crystal & space group & theory & result \\
\hline
ordered CaBr$_{3.5}$Cl$_{0.5}$ & P1, #1 & DFT-PBEsol & unit-cell volume (10 atoms) 300.8 Å³; volume per atom 30.08 Å³ \\
Rb4Pt2S2TeSe & Cm & DFT (r2SCAN) & unit-cell volume 589.6 Å³; number of atoms in the cell 20; volume per atom 29.48 Å³ \\
MgPt$_{2}$In intermetallic & Pmm2, #25 & BEEF-vdW & unit-cell volume 70.01 Å³; number of formula units Z 1 \\
Cs2AgSnBr5Cl & I4mm & hybrid DFT (HSE06) & unit-cell volume 687.8 Å³; number of formula units Z 2 \\
Ba$_{2}$MgO$_{2}$I$_{2}$ & I4/mmm, #139 & DFT (r2SCAN) & unit-cell volume 373.7 Å³; number of atoms in the cell 14; volume per atom 26.69 Å³ \\
WPt8 & I4/mmm & rev-vdW-DF2 & unit-cell volume (18 atoms) 277.4 Å³; volume per atom 15.41 Å³ \\
lead lutetium bismuth telluride PbLu$_{6}$Bi$_{9}$Te$_{24}$ & Cm, #8 & r2SCAN+rVV10 & unit-cell volume (Z = 2) 2737 Å³; volume per atom 34.21 Å³ \\
sodium europium tantalum arsenide Na$_{5}$EuTaAs$_{4}$ & Cc, #9 & r2SCAN+rVV10 & unit-cell volume 1142 Å³; number of formula units Z 4; volume per atom 25.96 Å³ \\
LiCd3 & P63/mmc & DFT (r2SCAN) & unit-cell volume (8 atoms) 156.6 Å³ \\
Ag & Fm-3m & DFT (LDA) & unit-cell volume (4 atoms) 64.58 Å³ \\
Sc$_{5}$Co$_{4}$Sn intermetallic & P4/mmm, #123 & MACE-MPA-0 (machine-learned potential) & unit-cell volume 167.6 Å³; number of atoms in the cell 10 \\
TiSiS$_{4}$ & I4$_{1}$/amd, #141 & PET-OMat-S (machine-learned potential) & unit-cell volume (Z = 4) 472.5 Å³ \\
GdNaInHg & P4/nmm & PET-OMat-S (machine-learned potential) & unit-cell volume 210.1 Å³; number of formula units Z 2 \\
yttrium copper oxide YCu$_{2}$O$_{4}$ & C2/c, #15 & r2SCAN+U & unit-cell volume (28 atoms) 304.4 Å³ \\
AgNCO & R3m, #160 & DFT-PBEsol & unit-cell volume (hexagonal axes, Z = 3) 175.5 Å³ \\
rock-salt YN & Fm-3m & DFT-PBEsol & unit-cell volume 114.4 Å³; number of atoms in the cell 8 \\
Hf$_{3}$TaCN$_{3}$ & Pmmm, #47 & DFT (r2SCAN) & unit-cell volume (8 atoms) 92.30 Å³ \\
copper vanadium selenide CuV$_{2}$Se$_{4}$ & C2/m, #12 & DFT-PBEsol & unit-cell volume (Z = 2) 238.4 Å³ \\
Gd6As2PSb3 & C2/m & HSE12 & unit-cell volume (Z = 2) 664.1 Å³ \\
BAl$_{5}$N$_{5}$P & P3m1, #156 & DFT (LDA) & unit-cell volume (12 atoms) 126.9 Å³ \\
CuIn4AlSe8 & P-42m & r2SCAN+D3(BJ)-ATM & unit-cell volume (14 atoms) 377.9 Å³ \\
C$_{14}$H$_{12}$N$_{2}$O$_{6}$Zn & C2/c, #15 & r2SCAN+rVV10 & unit-cell volume 1282 Å³; number of atoms in the cell 140; volume per atom 9.160 Å³ \\
lithium iron molybdenum chloride LiFeMo$_{3}$Cl$_{12}$ & P312, #149 & r2SCAN+U+rVV10 & unit-cell volume (Z = 1) 386.8 Å³ \\
SnSi$_{5}$C$_{6}$ & P3m1, #156 & DFT-PBE & unit-cell volume 137.1 Å³; number of atoms in the cell 12 \\